First-principles data

Q: What does LDA give for SrMgNb2O6 (space group P4/mmm)?
A: The unit-cell volume (10 atoms) is 124.5 Å³ and the volume per atom is 12.45 Å³.

Q: What does r²SCAN+D4 give for La2CuSbS5 (space group No. 46)?
A: The unit cell volume (36 atoms) is 768.5 Å³.

Task: estimate the PBE result for TiMoCoAl (space group Pmmm).
Answer: unit-cell volume (Z = 1) 56.19 Å³ and volume per atom 14.05 Å³

Task: estimate the r²SCAN+U result for BiCu2F6 (space group No. 2).
Answer: unit-cell volume 240.5 Å³, number of atoms in the cell 18 and volume per atom 13.36 Å³

Task: estimate the PBE0 result for LaAl (space group No. 63).
Answer: cell volume V (Z = 8) 425.0 Å³

Q: What does PBEsol give for BaTiO3 (space group Amm2)?
A: The cell volume V (10 atoms) is 126.8 Å³ and the volume per atom is 12.68 Å³.

Q: What does r2SCAN give for VCrC2 (space group R-3m)?
A: The unit cell volume (hexagonal axes, Z = 3) is 106.6 Å³ and the volume per atom is 8.880 Å³.

Task: estimate the r2SCAN result for SrAuSb (space group No. 187).
Answer: unit cell volume 255.1 Å³ and number of formula units Z 3